Calculated properties

Q: What does DFT (r2SCAN) give for La5Si3O [P6_3/mcm, no. 193]?
A: The unit cell volume (Z = 2) is 465.7 Å³.

Q: What does DFT (r2SCAN) give for Rh3NiAl4 [P4/mmm, no. 123]?
A: The volume of the conventional unit cell is 102.8 Å³, the number of formula units Z is 1 and the volume per atom is 12.86 Å³.

Q: What does hybrid DFT (HSE06) give for Ba4SrCaO6 [C2/m, no. 12]?
A: The unit cell volume is 461.2 Å³ and the number of atoms in the cell is 24.

Q: What does SCAN give for Ba2HfO4 [I4/mmm]?
A: The cell volume is 232.6 Å³ and the number of formula units Z is 2.

Task: estimate the DFT (PBE) result for HoMnGa3 [P4/mmm].
Answer: unit cell volume (15 atoms) 266.2 Å³ and volume per atom 17.75 Å³

Task: estimate the hybrid DFT (HSE06) result for LiTl2CuSe4 [I-4, no. 82].
Answer: unit cell volume 422.9 Å³ and number of atoms in the cell 16

Task: estimate the SevenNet-l3i5 (machine-learned potential) result for Zr3SiC4 [P-43m, no. 215].
Answer: cell volume V 122.5 Å³ and number of formula units Z 1

Q: What does r²SCAN+D3(BJ) give for Ti2WAl3 [P2/m, no. 10]?
A: The volume of the conventional unit cell (6 atoms) is 92.18 Å³ and the volume per atom is 15.36 Å³.